DFT results

Q: What does DFT (r2SCAN) give for orthorhombic Al₅La₂Pd₃ [Ibam, no. 72]?
A: The cell volume per atom is 19.9 Å³ per atom.

Q: What does DFT (r2SCAN) give for tetragonal BaCaSb [P4/nmm, no. 129]?
A: The cell volume per atom is 37.3 Å³ per atom.

Q: What does r2SCAN+rVV10 give for monoclinic CuH₂O₆Se₂ [P2₁/c, no. 14]?
A: The cell volume per atom is 12.2 Å³ per atom.

Q: What does DFT (r2SCAN) give for monoclinic Au₅In [P2/m, no. 10]?
A: The cell volume per atom is 18.1 Å³ per atom.

Task: estimate the DFT (r2SCAN) result for cubic FeRhSnTi [F-43m, no. 216].
Answer: cell volume per atom 15.0 Å³ per atom

Task: estimate the DFT (PBEsol) result for Fe6BeGa [P4/mmm].
Answer: cell volume per atom 10.8 Å³ per atom

Task: estimate the DFT (r2SCAN) result for monoclinic La₃Si₂Zn₂ [C2/m, no. 12].
Answer: cell volume per atom 24.2 Å³ per atom

Q: What does BLYP give for tetragonal Ba₂PbRuS₆ [P4/mmm, no. 123]?
A: The cell volume per atom is 28.4 Å³ per atom.

Task: estimate the DFT (r2SCAN) result for orthorhombic Mo₂Si₃Ti [Amm2, no. 38] (-0.75% uniaxial strain along [010]).
Answer: cell volume per atom 14.1 Å³ per atom

Q: What does rev-vdW-DF2 give for ZrW2MoSe3S5 [Pm] (-0.5% uniaxial strain along [100])?
A: The cell volume per atom is 19.8 Å³ per atom.

Q: What does r2SCAN+rVV10 give for Hg8Zn3VSe12 [P1]?
A: The cell volume per atom is 26.8 Å³ per atom.

Q: What does hybrid DFT (HSE06) give for tetragonal C₄Mo₃Zr [I4/mmm, no. 139]?
A: The cell volume per atom is 10.7 Å³ per atom.

Task: estimate the r2SCAN+rVV10 result for orthorhombic Ag₆InNi₂ [Immm, no. 71].
Answer: cell volume per atom 15.8 Å³ per atom

Q: What does DFT (r2SCAN) give for trigonal Al₂Co₈TiW [P3m1, no. 156] (remark: doubtful)?
A: The cell volume per atom is 12.1 Å³ per atom.

Q: What does DFT (r2SCAN) give for rhombohedral HfNSc₃ [R-3m, no. 166]?
A: The cell volume per atom is 18.9 Å³ per atom.

Task: estimate the r2SCAN+rVV10 result for orthorhombic Fr₂Pd₃Te₄ [Fmmm, no. 69].
Answer: cell volume per atom 33.7 Å³ per atom